{"compound": "LiMnF5", "space_group": "I-4", "method": "HSE", "spin-alignment-induced bandgap narrowing in HSE06 [eV]": 0.78, "HSE06 band gap in the ferromagnetic state [eV]": 3.10}
{"compound": "MnMgCs2F6", "space_group": "R3m", "method": "HSE", "spin-alignment-induced bandgap narrowing in HSE06 [eV]": 0.64, "HSE06 band gap in the ferromagnetic state [eV]": 5.43}
{"compound": "MnTl2F6", "space_group": "Fm-3m", "method": "HSE", "spin-alignment-induced bandgap narrowing in HSE06 [eV]": 0.16, "HSE06 band gap in the ferromagnetic state [eV]": 3.62}
{"compound": "manganese(II) chloride", "space_group": "Pnnm", "method": "HSE", "spin-alignment-induced bandgap narrowing in HSE06 [eV]": 0.48, "HSE06 band gap in the ferromagnetic state [eV]": 4.30}